DFT results

Crystal, Symmetry, Functional, Result
Sr₂HgMoO₆, "I4/m, no. 87", r²SCAN, volume of the conventional unit cell 279.8 Å³; number of formula units Z 2
K₂CrCl₆, "I4/mmm, no. 139", r2SCAN+rVV10, volume of the conventional unit cell (18 atoms) 438.7 Å³
IrCo₃Ni₂, "Amm2, no. 38", GGA-PBEsol, volume of the conventional unit cell 133.9 Å³; number of atoms in the cell 12; volume per atom 11.16 Å³
Zr₅Sn₃S, "P6₃/mcm, no. 193", r²SCAN, volume of the conventional unit cell (Z = 2) 379.8 Å³